DFT results

With r2SCAN+rVV10, we obtain for GeSeS in #25 (300 K) an ω at 50% κ_ph accumulation (100 nm grains) of 73 cm^-1 and an ω at 90% κ_ph accumulation (100 nm grains) of 141 cm^-1.
Calculations on RbMgP in #129 (300 K) with r2SCAN+rVV10 yield an ω at 50% κ_ph accumulation (100 nm grains) of 64 cm^-1 and an ω at 90% κ_ph accumulation (100 nm grains) of 236 cm^-1.